Computed values

formula	symmetry	theory	remark	result
Rh3S8	R-3	r2SCAN meta-GGA	-	E_above_hull 0.0 meV/atom; E_coh 4.12 eV per atom; DOS(EF) 0.41 per eV per atom; Sommerfeld constant without mass enhancement 10.6 mJ/(mol K²); mass density 5.11 g/cm^3
AuGe	Fddd	r2SCAN meta-GGA	-	E_above_hull 140 meV/atom; E_coh 3.51 eV per atom; DOS(EF) 0.42 per eV per atom; Sommerfeld constant without mass enhancement 1.96 mJ/(mol K²); mass density 11.79 g/cm^3; formation energy with SOC 0.131 eV per atom
Ca5Se6Y	C2/m	r2SCAN+rVV10	-	E_above_hull 13 meV/atom; E_coh 4.91 eV per atom; DOS(EF) 0.21 per eV per atom; Sommerfeld constant without mass enhancement 5.8 mJ/(mol K²); mass density 4.19 g/cm^3
Ag2Pt3	I4/mmm	r2SCAN meta-GGA	-	E_above_hull 56 meV/atom; E_coh 4.57 eV per atom; DOS(EF) 0.97 per eV per atom; Sommerfeld constant without mass enhancement 11.40 mJ/(mol K²); mass density 16.66 g/cm^3; formation energy with SOC -0.006 eV per atom
Al3Ni2V	P4/mmm	PBEsol+DMFT	-	Sommerfeld coefficient γ 6.816 mJ/(mol K²)
CaHfIr2Zr	I-4m2	r2SCAN meta-GGA	-	E_above_hull 26 meV/atom; E_coh 6.48 eV per atom; DOS(EF) 0.68 per eV per atom; Sommerfeld constant without mass enhancement 8.05 mJ/(mol K²); mass density 10.4 g/cm^3; formation energy with SOC -0.802 eV per atom
amorphous Si68B27Zr5 oxynitride with 59% N	-	r2SCAN+rVV10	a learned potential made the glass	vibrational entropy at 300 K 1.32 k_B per atom; zero-point energy 114 meV/atom
Al3Au4Hf	R-3m	r2SCAN meta-GGA	-	E_above_hull 95 meV/atom; E_coh 4.27 eV per atom; DOS(EF) 0.27 per eV per atom; Sommerfeld constant without mass enhancement 5.20 mJ/(mol K²); mass density 12.77 g/cm^3; formation energy with SOC -0.443 eV per atom